First-principles data

hexagonal VNbCP in P-6m2 | r²SCAN | imaginary part of the dielectric constant due to interband transitions at 0.5 eV 58 | imaginary part of the dielectric constant due to interband transitions at 0.75 eV 41 | imaginary part of the dielectric constant due to interband transitions at 1 eV 39 | imaginary part of the dielectric constant due to interband transitions at 1.25 eV 35 | imaginary part of the dielectric constant due to interband transitions at 1.5 eV 25 | imaginary part of the dielectric constant due to interband transitions at 2 eV 20
orthorhombic In4Ba5Te4S7 in Imm2 | r2SCAN and r2SCAN+rVV10 (remark: signs depend on the cell's orientation) | electronic contribution to the Pockels coefficient r23 -0.98 pm/V | electronic contribution to the Pockels coefficient r42 -1.01 pm/V | electronic contribution to the Pockels coefficient r33 1.39 pm/V | electronic contribution to the Pockels coefficient r13 -0.06 pm/V | electronic contribution to the Pockels coefficient r51 -0.07 pm/V
double perovskite ReCoCa2O6 | r2SCAN+U | net spin moment 0.20 Bohr magnetons per atom
tetragonal SnMnLi2Se4 in I-4, neutral Se interstitial (Se_i), simulation box of 32 atoms | r2SCAN+rVV10 | calculated width of the largest electronic gap close to E_F 0.916 eV | calculated HOMO-LUMO gap 0.916 eV; vs expt.: undoped SnMnLi2Se4 (orthorhombic): band gap 2.03 eV